DFT results

Crystal  Symmetry  Method  Result
Fr2Li2P2Se6  C2/m, no. 12  r2SCAN+rVV10  unit cell volume 731.8 Å³; number of formula units Z 2; volume per atom 30.49 Å³
Y4Ir7Ge6  Im-3m  hybrid DFT (HSE06)  volume of the conventional unit cell (Z = 2) 578.5 Å³
δ′-NbN  P6_3/mmc, no. 194  r2SCAN+rVV10  unit cell volume 42.42 Å³; number of formula units Z 2
L10 PdCu  P4/mmm, no. 123  DFT (r2SCAN)  volume of the conventional unit cell 26.46 Å³; number of atoms in the cell 2
Cu2InAlS2Se2  C2, no. 5  PET-OMat-S (machine-learned potential)  volume of the unit cell 349.6 Å³; number of formula units Z 2; volume per atom 21.85 Å³
Gd2C  R-3m  r2SCAN+rVV10  volume of the conventional unit cell (hexagonal axes, 9 atoms) 208.2 Å³; volume per atom 23.13 Å³
Fe4SnSe3S2  P2_1/m, no. 11  r2SCAN+rVV10  volume of the unit cell 429.8 Å³; number of atoms in the cell 20
BaGd2O4  Pnma  DFT (r2SCAN)  cell volume V 452.2 Å³; number of atoms in the cell 28
Sc-Ag-Sn compound Sc5Ag4Sn  P4/mmm, no. 123  MACE-MPA-0 (machine-learned potential)  cell volume 208.2 Å³; number of atoms in the cell 10
Ta-Ru-Ir-Al compound TaRuIrAl  Pmmm, no. 47  SOGGA  cell volume 58.24 Å³; number of atoms in the cell 4; volume per atom 14.56 Å³
X2-Y2SiO5  C2/c, no. 15  hybrid DFT (HSE06)  conventional cell volume 860.8 Å³; number of atoms in the cell 64
Ni-Bi compound Ni2Bi  Pmma, no. 51  r2SCAN+rVV10  unit cell volume (66 atoms) 1272 Å³
VHfTaS6 (vanadium hafnium tantalum sulfide)  P3m1, no. 156  PBE+D3(BJ)  volume of the conventional unit cell 169.1 Å³; number of formula units Z 1
Zn6S5Se  P31m  DFT (r2SCAN)  cell volume V (Z = 1) 241.0 Å³
LiVH2 (lithium vanadium hydride)  C2/m, no. 12  DFT (r2SCAN)  conventional cell volume 122.7 Å³; number of formula units Z 4; volume per atom 7.670 Å³
Ru-Cu-Al compound RuCuAl  F-43m, no. 216  PET-OMat-S (machine-learned potential)  unit cell volume (12 atoms) 194.4 Å³; volume per atom 16.20 Å³